Computed values

Calculations on Cs2Au2P2S6 [C2/m, #12] with r2SCAN+rVV10 yield a sulfur 3p band centre (filled states only, valence band top at zero) of -2.48 eV.

Calculations on La2GaBi4 [P-4m2, #115] with r2SCAN+rVV10 yield a Drude plasma frequency of 4.27 eV, an RMS Fermi velocity of 9.11 ×10⁵ m/s, a ρ0λ product of 28.1 ×10⁻¹⁶ Ω m², a plasma frequency along the direction where it is lowest of 1.07 eV, a largest intraband plasma frequency of 5.18 eV and a product of bulk resistivity and mean free path (ρ0λ) along the optimal axis of 19.5 ×10⁻¹⁶ Ω m².

With DFT (r2SCAN), we obtain for ZrTiAl [Cmcm, #63] a volume per atom of 18.7 Å^3/atom.

With DFT-LDA, we obtain for K2CdBr2Cl2 [C2/m, #12] a ΔEf of -1.73 eV per atom.

Calculations on a Pt(111) [Fm-3m]/PbTi3O7(001) [P21/m] Schottky contact with r2SCAN+rVV10 with HSE06 band edges (remark: this method failed a lab check: a barrier's change between two metals on one substrate) yield a Schottky barrier to the conduction band of 1.52 eV and a Schottky barrier to the valence band of 1.76 eV.

Calculations on NaLa(SeO4)2 [P-1] with r2SCAN shifted to the HSE06 gap yield a refractive index in the long-wavelength limit of 1.73, an optical dielectric constant of 2.98, a 589 nm refractive index of 1.75, a double refraction at long wavelengths of 0.052, a birefringence at 589 nm of 0.054 and an Abbe coefficient of 52.

With DFT (r2SCAN), we obtain for the (0001) facet of Sc3ZnAl3Ge2 [P-62m, #189] (top layer Sc3Zn, then Al3Ge2) a work function φ of 3.94 eV.

With DFT (r2SCAN), we obtain for Zr4Ru5In [P4/mmm, #123] a number of electrons in occupied 5p states per In atom of 2.1 and a normalized first moment of the occupied In 5p projected density of states about EF of -3.44 eV.

With DFT (r2SCAN), we obtain for Sr2ScPd4Ga3 [P-4m2, #115] a shear modulus of elasticity of 21.0 GPa, a Young modulus of 57.8 GPa, a Poisson ratio of 0.38, a crystal density of 6.90 g/cm^3, an incompressibility K of 78.3 GPa and a universal anisotropy index A^U of 0.61.

With DFT (r2SCAN), we obtain for BaSr3Zr4O12 [Pm] (remark: signs depend on the cell's orientation) an electronic contribution to the electro-optic coefficient r33 of 0.08 pm/V, an electronic contribution to the electro-optic coefficient r11 of -0.11 pm/V, an electronic contribution to the electro-optic coefficient r42 of 0.03 pm/V, an electronic contribution to the electro-optic coefficient r51 of -0.02 pm/V, an electronic contribution to the electro-optic coefficient r31 of 0.04 pm/V and an electronic contribution to the electro-optic coefficient r62 of 0.02 pm/V.

Calculations on the NdSF(001) [P4/nmm]/La2Si2O7(001) [P21/c] heterojunction with r2SCAN+rVV10 with HSE06 band edges (remark: 4f levels left out) yield a valence-band offset (NdSF minus La2Si2O7) of 1.45 eV and a conduction-band offset (NdSF minus La2Si2O7) of -3.44 eV.

With DFT (PBEsol), we obtain for RbHgInBr6 [P312, #149] a lowest zone-centre optic mode frequency (negative when imaginary) of 25.40 1/cm, an average high-frequency dielectric constant of 3.531 and a directionally averaged long-wavelength refractive index of 1.879.